First-principles data

compound, symmetry, functional, result
Ni3Si (trinickel silicide), #194, r²SCAN, conventional cell volume 83.36 Å³; number of atoms in the cell 8; volume per atom 10.42 Å³
C8H7CoNO5, #2, r²SCAN+rVV10, volume of the conventional unit cell (Z = 2) 403.0 Å³
Mn16GeSi15O48, #1, PBE0, unit cell volume 932.8 Å³; number of formula units Z 1
NaCl-type tin(II) sulfide, -, MACE-MPA-0 (machine-learned potential), unit cell volume 201.1 Å³; number of formula units Z 4
Hg3TeCl4, #143, PBE, unit cell volume (Z = 1) 341.3 Å³
monticellite (calcium magnesium orthosilicate), -, HSE06, cell volume (Z = 4) 341.3 Å³
Ba3VO5, #140, r²SCAN+U, unit cell volume 628.2 Å³; number of formula units Z 4
In2Al2As3Bi, #6, TPSS, unit cell volume 226.6 Å³; number of formula units Z 1
Li3VCl6, C2, r²SCAN+U, conventional cell volume 401.8 Å³; number of formula units Z 2
TiSi2O6, #21, PET-OMat-S+D3(BJ) (machine-learned potential), volume of the unit cell 284.4 Å³; number of formula units Z 2; volume per atom 15.80 Å³
ScNi4In8, I4/mmm, r²SCAN, volume of the conventional unit cell (26 atoms) 473.5 Å³
Au3SeF, Pmma, r²SCAN+rVV10, unit cell volume 248.4 Å³; number of formula units Z 2
Fe15Al32, P4/mmm, r²SCAN, unit cell volume (Z = 1) 608.2 Å³; volume per atom 12.94 Å³
KCuZrS3, #63, HSE06, unit cell volume (24 atoms) 522.7 Å³
TaW3Se8, #187, rev-vdW-DF2, unit cell volume (Z = 1) 251.5 Å³; volume per atom 20.96 Å³
ScAu2Si2, I4/mmm, PBEsol, unit cell volume 172.8 Å³; number of formula units Z 2